Task: estimate the r2SCAN+rVV10 result for triclinic C₁₆H₁₅N₃ [#2].
Answer: G 4.1 GPa, elastic modulus (E) 11.1 GPa, ν 0.34, crystallographic density Dx 1.39 g/cm3, bulk modulus 11.0 GPa and universal elastic anisotropy (AU) 4.9

Q: What does r2SCAN give for orthorhombic Y₄IrSn₃ [#25]?
A: The G is 34.4 GPa, the elastic modulus (E) is 89.6 GPa, the ν is 0.30, the crystallographic density Dx is 7.19 g/cm3, the bulk modulus is 75.3 GPa and the universal elastic anisotropy (AU) is 1.0.

Task: estimate the r2SCAN result for tetragonal Ag₅CuF₈ [#82].
Answer: G 13.5 GPa, elastic modulus (E) 38.0 GPa, ν 0.40, crystallographic density Dx 6.85 g/cm3, bulk modulus 62.8 GPa and universal elastic anisotropy (AU) 2.7

Task: estimate the r2SCAN+U result for monoclinic Li₁₂MnO₇ [#5].
Answer: G 63 GPa and elastic modulus (E) 151 GPa

Q: What does r2SCAN give for NiAs-type nickel bismuthide?
A: The G is 41.5 GPa, the elastic modulus (E) is 110 GPa, the ν is 0.32, the crystallographic density Dx is 11.6 g/cm3, the bulk modulus is 102 GPa and the universal elastic anisotropy (AU) is 0.21.

Task: estimate the r2SCAN result for PrPa2O6 [Immm].
Answer: G 88 GPa and elastic modulus (E) 230 GPa

Q: What does r2SCAN give for orthorhombic BaPt₂Ge₂ [#63]?
A: The G is 25.1 GPa, the elastic modulus (E) is 66.6 GPa, the ν is 0.33, the crystallographic density Dx is 9.65 g/cm3, the bulk modulus is 58.6 GPa and the universal elastic anisotropy (AU) is 5.0.

Task: estimate the r2SCAN result for rhombohedral CaIrZnGe [#160].
Answer: G 34.7 GPa, elastic modulus (E) 91.2 GPa, ν 0.31, crystallographic density Dx 7.62 g/cm3, bulk modulus 73.9 GPa and universal elastic anisotropy (AU) 0.72